Ge-IV
functional: PBEsol
volume of the conventional unit cell (16 atoms): 335.7 Å³

HgBiP (space group R3m)
functional: HISS+SOC
remark: doubtful: it relaxed to a cell whose proportions differ from the given one's by over 8%
cell volume (hexagonal axes, 9 atoms): 274.5 Å³
volume per atom: 30.50 Å³

ZnNiO$_2$ (space group #123)
functional: r²SCAN
unit cell volume (Z = 1): 37.44 Å³
volume per atom: 9.360 Å³

MgRhH (space group #51)
functional: r²SCAN
cell volume (Z = 2): 65.82 Å³
volume per atom: 10.97 Å³

SrMg$_2$InGe (space group #107)
functional: PBEsol
cell volume V (30 atoms): 750.9 Å³
volume per atom: 25.03 Å³

HfPdSi (space group #62)
functional: PBEsol
unit cell volume (Z = 4): 190.4 Å³
volume per atom: 15.86 Å³

GeBr$_2$ (space group #63)
functional: r2SCAN+rVV10
unit cell volume (Z = 4): 421.7 Å³
volume per atom: 35.14 Å³

Nb$_2$W$_2$S$_3$Se$_5$ (space group #156)
functional: GFN1-xTB (tight binding)
volume of the conventional unit cell: 210.9 Å³
number of formula units Z: 1

Ti$_2$W$_3$N$_5$ (space group #12)
functional: r²SCAN
unit-cell volume: 216.2 Å³
number of atoms in the cell: 20
volume per atom: 10.81 Å³

C$_6$H$_{18}$I$_2$N$_2$Pd (space group #12)
functional: rVV10
cell volume V: 661.1 Å³
number of formula units Z: 2
volume per atom: 11.40 Å³

Li$_4$ZrPbO$_6$ (space group #5)
functional: PBE
cell volume (Z = 2): 257.8 Å³

Ta$_2$PtSn$_3$ (space group #139)
functional: r²SCAN
cell volume V (24 atoms): 491.5 Å³
volume per atom: 20.48 Å³

Sc$_2$TaNbN$_4$ (space group #187)
functional: PBE
unit cell volume: 87.15 Å³
number of formula units Z: 1
volume per atom: 10.89 Å³

Cs$_3$RbO$_2$ (space group #6)
functional: r²SCAN
conventional cell volume: 188.9 Å³
number of formula units Z: 1

SnSe$_2$ (space group #227)
functional: MACE-MPA-0 (machine-learned potential)
unit cell volume: 1341 Å³
number of atoms in the cell: 48

NbRuSi (space group #189)
functional: PBEsol
cell volume (9 atoms): 130.3 Å³

Ca$_2$AuO$_2$I (space group #166)
functional: PET-MAD-S 1.6 (machine-learned potential)
volume of the conventional unit cell (hexagonal axes): 387.4 Å³
number of formula units Z: 3

GeS<sub>2</sub>Se<sub>2</sub>Ti (space group #156)
functional: LDA
volume of the unit cell (12 atoms): 235.5 Å³

WMoIrCo (space group #47)
functional: HSE06
volume of the conventional unit cell: 54.74 Å³
number of formula units Z: 1

RbKSi$_2$H$_6$ (space group #160)
functional: PBE
unit cell volume (hexagonal axes): 546.6 Å³
number of atoms in the cell: 30

AgZr2(PO4)3 (space group R-3c)
functional: r²SCAN
unit cell volume (hexagonal axes): 1556 Å³
number of atoms in the cell: 108

Pd$_7$Cu (space group #225)
functional: EAM (force field)
volume of the conventional unit cell (32 atoms): 461.8 Å³
volume per atom: 14.43 Å³

Sr4CaCd (space group P4/mmm)
functional: HSEsol
volume of the unit cell (6 atoms): 269.7 Å³

dolomite (CaMg(CO$_3$)$_2$)
functional: PET-OMat (a learned potential that was trained on PBE), at its own relaxed structure and not DFT's
unit cell volume (hexagonal axes): 331.8 Å³
number of formula units Z: 3

CaNi5In7 (space group Imm2)
functional: r²SCAN
conventional cell volume: 457.9 Å³
number of atoms in the cell: 26

CsCaI$_3$ (space group #63)
functional: PBEsol
volume of the unit cell (Z = 4): 846.4 Å³
volume per atom: 42.32 Å³

SrZnGa$_2$ (space group #63)
functional: PBEsol
unit-cell volume: 329.1 Å³
number of formula units Z: 4

CaOsO$_2$Se (space group #123)
functional: LDA
cell volume: 78.56 Å³
number of formula units Z: 1
volume per atom: 15.71 Å³

YLuO$_3$ (space group #156)
functional: MACE-MPA-0 (machine-learned potential)
unit cell volume (5 atoms): 66.34 Å³

Li$_3$SrGaTe$_4$ (space group #215)
functional: SevenNet-0+D3(BJ) (machine-learned potential)
cell volume (Z = 1): 276.6 Å³

PtNiGeSi (space group #26)
functional: r²SCAN
unit-cell volume: 113.6 Å³
number of atoms in the cell: 8
volume per atom: 14.20 Å³

FrNa$_2$AsS$_4$ (space group #121)
functional: PET-MAD-S 1.6 (machine-learned potential)
cell volume: 472.2 Å³
number of atoms in the cell: 16